Simulation summary

DFT-PBE gives VHI (P63/mmc) a unit cell volume (Z = 2) of 142.7 Å³.
PET-MAD-S 1.6 (machine-learned potential) gives Hf3 N8 Si3 (Pm) a unit cell volume of 184.2 Å³, a number of formula units Z of 1 and a volume per atom of 13.16 Å³.
DFT-r2SCAN gives SrGaGeN3 (P21) a unit cell volume (Z = 2) of 163.9 Å³.
DFT-PBEsol predicts that Mg1 Na2 Se4 Sn1 (I-4) has a unit cell volume of 458.6 Å³ and a number of atoms in the cell of 16.
DFT-r2SCAN gives Al1 Pt4 Zr1 (I4/mmm) a unit cell volume (24 atoms) of 374.2 Å³.
DFT-r2SCAN predicts that NaCuTe (P4/nmm) has a unit cell volume (Z = 2) of 135.2 Å³.
PBEsol+U predicts that F6 Mn1 Ti1 (Fm-3m) has a unit cell volume of 495.5 Å³ and a number of atoms in the cell of 32.
r2SCAN+rVV10 predicts that C16H15AgClN3 (P-1) has a unit cell volume of 738.0 Å³, a number of formula units Z of 2 and a volume per atom of 10.25 Å³.
vdW-DF-cx predicts that Ga1 H4 Na1 (F-43m) has a unit cell volume of 325.3 Å³ and a number of atoms in the cell of 24.
DFT-PBEsol predicts that La8MgGa7O24 (P-1) has a unit cell volume of 472.4 Å³ and a number of atoms in the cell of 40.
r2SCAN+rVV10 gives MgPtSi (Pnma) a unit cell volume (Z = 4) of 190.6 Å³.
DFT-r2SCAN gives Ge4 Yb5 (Pnma) a unit cell volume (Z = 4) of 862.6 Å³.
rVV10 gives Ga1 Hg1 S1 Se1 (P-6m2) a unit cell volume (Z = 2) of 222.0 Å³ and a volume per atom of 27.74 Å³.
r2SCAN+rVV10 predicts that Ge1 S4 Th1 (I41/a) has a unit cell volume of 536.6 Å³ and a number of formula units Z of 4.
DFT-PBEsol predicts that Ag1 Cl1 La1 N1 (R3m) has a unit cell volume (hexagonal axes) of 237.1 Å³ and a number of atoms in the cell of 12.
mBEEF predicts that Ac1 Fe1 H6 K1 (P3m1) (remark: doubtful: it relaxed to a cell whose proportions differ from the given one's by over 8%) has a unit cell volume (9 atoms) of 116.6 Å³.
PET-OMat-S (machine-learned potential) gives C4 Si1 Ta6 V1 (P-6m2) a unit cell volume (Z = 1) of 157.5 Å³ and a volume per atom of 13.12 Å³.
DFT-PBEsol predicts that Ag2 Tl1 (Cm) has a unit cell volume of 241.5 Å³ and a number of atoms in the cell of 12.
DFT-PBEsol predicts that Au2 In1 Y3 (P4/mmm) has a unit cell volume of 140.7 Å³ and a number of formula units Z of 1.
MACE-MPA-0 (machine-learned potential) gives Ag1 Au1 Cu1 P1 Se4 (I-4) a unit cell volume (Z = 2) of 381.0 Å³.
DFT-PBEsol gives Bi1 Na1 S2 (R-3m) a unit cell volume (hexagonal axes, 12 atoms) of 358.4 Å³.
DFT-PBEsol predicts that Hf1 Mo2 W2 Zr1 (Imm2) has a unit cell volume of 214.0 Å³ and a number of formula units Z of 2.
r2SCAN+D4 predicts that As1 Ce1 Rh1 (Pnma) has a unit cell volume of 239.9 Å³ and a number of formula units Z of 4.
PET-OMAD-S (machine-learned potential) gives Au5 Sb1 (R32) a unit cell volume (hexagonal axes) of 325.6 Å³ and a number of atoms in the cell of 18.
r2SCAN+U gives Ni2 O5 Ti1 (P-1) a unit cell volume (16 atoms) of 171.5 Å³ and a volume per atom of 10.72 Å³.
PET-OMat-S (machine-learned potential) predicts that Ga1 N1 Si1 Sr2 (P21/m) has a unit cell volume (10 atoms) of 234.7 Å³.
DFT-r2SCAN gives Co2 Fe3 Mn2 (Cm) (remark: doubtful) a unit cell volume of 170.7 Å³ and a number of atoms in the cell of 14.
DFT-PBEsol predicts that Ir1 Li4 O4 (I4/m) (remark: not the ground state) has a unit cell volume (Z = 2) of 185.6 Å³.
DFT-r2SCAN predicts that Eu1 H6 Ir1 Tl1 (F-43m) has a unit cell volume of 465.1 Å³ and a number of atoms in the cell of 36.
DFT-PBEsol gives Hg8 Se1 Te7 (P-42m) a unit cell volume of 540.1 Å³, a number of formula units Z of 1 and a volume per atom of 33.75 Å³.
DFT-r2SCAN gives WGaI6 (F-43m) a unit cell volume (32 atoms) of 1366 Å³ and a volume per atom of 42.70 Å³.
SevenNet-0 (machine-learned potential) gives Cs4IrS2O2 (P-1) a unit cell volume of 283.9 Å³ and a number of formula units Z of 1.